Computed values

BaTiO3(110) [P4mm] with a KNdS2(10-14) [R-3m] overlayer, lattice match 2
functional: r2SCAN+rVV10 with HSE06 band edges
remark: 4f levels left out
valence-band offset (KNdS2 minus BaTiO3): 1.85 eV
conduction-band offset (KNdS2 minus BaTiO3): 1.64 eV

rhombohedral Nb7Pt (R-3m), neutral V(Nb) (site 2 of 3), periodic cell with 32 atoms
functional: DFT (r2SCAN)
DOS near E_F (about ±0.4 eV): 0.843 states/eV per atom